{"formula": "orthorhombic CaGd2O4", "sg": "Cmcm", "xc": "r2SCAN shifted to the HSE06 gap", "absorption threshold for vertical transitions at α = 1 μm⁻¹ [eV]": 4.89, "calculated energy difference ΔE (absorption onset minus band gap) [eV]": 0.41, "absorption threshold for vertical transitions at α = 10 μm⁻¹ [eV]": 5.32, "589 nm absorption coefficient due to k-conserving transitions [per μm]": 0.00, "maximum theoretical PV efficiency for a 0.5-micrometer-thick absorber (direct absorption only) [%]": 0.0}
{"formula": "Tm5Pt3", "sg": "P63/mcm", "xc": "r2SCAN", "number of electrons per f.u. not assigned to any atom": 0.04}